{"formula": "wurtzite AlSb", "sg": "P63mc", "xc": "DFT-PBEsol", "unit cell volume [Å³]": 117.3, "number of atoms in the cell": 4}
{"formula": "YAg₃(CN)₆", "sg": "R3̄m, #166", "xc": "DFT-r2SCAN", "volume of the unit cell (hexagonal axes, Z = 3) [Å³]": 1209, "volume per atom [Å³]": 25.18}